Calculated properties

Mg<sub>3</sub>Ru<sub>3</sub>Al<sub>2</sub>B<sub>16</sub> [P-62m] / Meep, on r²SCAN / wire-grid polarizer extinction ratio at 248 nm 36.5 dB / pass-axis transmittance of the wire grid at 248 nm 44 %